Computed values

Compound & Space group & Method & Result \\
\hline
tetragonal SnInAg & P4$_2$/mmc, no. 131 & GGA-PBEsol & volume of the conventional unit cell (6 atoms) 144.6 Å³ \\
orthorhombic YGeSbO$_5$ & Pbca, no. 61 & r²SCAN & unit cell volume (64 atoms) 881.9 Å³ \\
La3Co2NiSn3 & P-62m & SG4 & volume of the conventional unit cell 188.2 Å³; number of formula units Z 1; volume per atom 20.91 Å³ \\
2H-WSSe & - & PBE+D3(BJ) & unit cell volume 111.1 Å³; number of atoms in the cell 6; volume per atom 18.52 Å³ \\
Rb5CuBiSb & R3m & SevenNet-l3i5 (machine-learned potential) & volume of the conventional unit cell (hexagonal axes) 1039 Å³; number of formula units Z 3 \\
PbCdSTe & P4/mmm & GGA-PBE & cell volume (Z = 1) 114.6 Å³; volume per atom 28.64 Å³ \\
NiAs-type PtSb & - & r²SCAN & cell volume (Z = 2) 83.68 Å³ \\
cubic Laves phase Ir$_2$Nd & - & r²SCAN & volume of the unit cell 442.5 Å³; number of formula units Z 8 \\
trigonal ordered Cd$_{0.8}$Zn$_{0.2}$ & P$\bar{3}$m1, no. 164 & r²SCAN & unit cell volume (5 atoms) 102.0 Å³ \\
WB2Se3S & Cm & rev-vdW-DF2 & unit cell volume (Z = 6) 753.1 Å³ \\
ZrS3 & P21/m & HSE06+D3 & unit cell volume 168.8 Å³; number of atoms in the cell 8 \\
Ga3B2As5 & I-4m2 & GGA-PBEsol & volume of the unit cell (20 atoms) 373.6 Å³ \\